First-principles data

crystal	space group	method	result
CaReF6 (calcium rhenium fluoride)	R-3m	TM	unit cell volume (hexagonal axes, Z = 3) 300.7 Å³
PdWO4 (palladium tungsten oxide)	Cmmm	rev-vdW-DF2	unit cell volume (Z = 2) 151.9 Å³; volume per atom 12.66 Å³
VMo3S8 (vanadium molybdenum sulfide)	Pm	rVV10	unit cell volume 221.2 Å³; number of formula units Z 1; volume per atom 18.44 Å³
MnWO4 (manganese(II) tungstate)	P2/c	r²SCAN+rVV10	conventional cell volume (12 atoms) 135.1 Å³
TiV2O5 (titanium vanadium oxide)	P-1	r²SCAN+U	volume of the unit cell (Z = 4) 332.2 Å³
T′-neodymium cuprate	I4/mmm	PBE0	unit cell volume 190.8 Å³; number of formula units Z 2
zinc-blende ZnO	-	LDA	cell volume V 92.00 Å³; number of atoms in the cell 8
Ga2Ge7 (gallium germanide)	Pmma	PBEsol	conventional cell volume 1567 Å³; number of formula units Z 8
In5Sc3N8 (indium scandium nitride)	Cmm2	CHGNet 0.3.0+D3(BJ) (machine-learned potential)	unit cell volume 488.5 Å³; number of formula units Z 2
Al2PAs	P-4m2	PET-MAD-S 1.6 (machine-learned potential)	volume of the conventional unit cell 86.81 Å³; number of formula units Z 1
KNa2YCl6 (potassium sodium yttrium chloride)	R3	r2SCAN	volume of the unit cell (hexagonal axes) 837.9 Å³; number of formula units Z 3
La2CuS4	I4/mmm	PBEsol	unit cell volume (14 atoms) 293.5 Å³
In6Al3GaP2As8	C2	r2SCAN	unit cell volume 1021 Å³; number of formula units Z 2
HfFeSn	F-43m	r2SCAN	conventional cell volume (Z = 4) 240.6 Å³; volume per atom 20.05 Å³
Nb-Fe-Cu compound Nb4FeCu3	P4/mmm	r2SCAN	unit cell volume (Z = 1) 117.3 Å³
Li4SnO4 (lithium tin oxide)	I4/m	PBEsol	volume of the unit cell 199.5 Å³; number of formula units Z 2